DFT results

1. Sc3InBi2O4 [Amm2]: DFT (LDA) volume of the unit cell 339.3 Å³, number of atoms in the cell 20, volume per atom 16.96 Å³